tetragonal LaRhCuGa2 in P4/nmm by DFT (r2SCAN) -> distance to the convex hull 43 meV per atom, cohesion energy 4.44 eV per atom, N(E_F) 0.74 per eV per atom, Sommerfeld constant without mass enhancement 8.75 mJ/(mol K²), crystallographic density D_x 7.91 g/cm3
tetragonal MgHf2Pt2 in P4/mbm by DFT (r2SCAN) -> distance to the convex hull 42 meV per atom, cohesion energy 6.12 eV per atom, N(E_F) 0.63 per eV per atom, Sommerfeld constant without mass enhancement 7.45 mJ/(mol K²), crystallographic density D_x 13.45 g/cm3, formation enthalpy with spin-orbit coupling -0.961 eV per atom
tetragonal Ni2RuZnC in P4/mmm by DFT (r2SCAN) -> distance to the convex hull 93 meV per atom, cohesion energy 4.97 eV per atom, N(E_F) 0.16 per eV per atom, Sommerfeld constant without mass enhancement 1.85 mJ/(mol K²), crystallographic density D_x 8.81 g/cm3
tetragonal Lu4AsS3 in I4/mmm by DFT (r2SCAN) -> distance to the convex hull 1 meV per atom, cohesion energy 5.63 eV per atom, N(E_F) 0.36 per eV per atom, Sommerfeld constant without mass enhancement 6.72 mJ/(mol K²), crystallographic density D_x 8.95 g/cm3
monoclinic Ca2ScHfP4 in P2/m by DFT (r2SCAN) -> distance to the convex hull 67 meV per atom, cohesion energy 4.92 eV per atom, N(E_F) 0.29 per eV per atom, Sommerfeld constant without mass enhancement 5.44 mJ/(mol K²), crystallographic density D_x 4.18 g/cm3, formation enthalpy with spin-orbit coupling -1.404 eV per atom
MoPd2Au in R3m by DFT (r2SCAN) -> distance to the convex hull 39 meV per atom, cohesion energy 4.36 eV per atom, N(E_F) 0.79 per eV per atom, Sommerfeld constant without mass enhancement 7.44 mJ/(mol K²), crystallographic density D_x 13.39 g/cm3, formation enthalpy with spin-orbit coupling -0.048 eV per atom
Ca4Mn3TiO10 in P1 by r²SCAN+U -> distance to the convex hull 94 meV per atom, N(E_F) 0.05 per eV per atom, Sommerfeld constant without mass enhancement 2.0 mJ/(mol K²), crystallographic density D_x 3.80 g/cm3
monoclinic Ca2LaYS4 in P2/m by DFT (r2SCAN) -> distance to the convex hull 52 meV per atom, cohesion energy 5.36 eV per atom, N(E_F) 0.37 per eV per atom, Sommerfeld constant without mass enhancement 7.04 mJ/(mol K²), crystallographic density D_x 3.92 g/cm3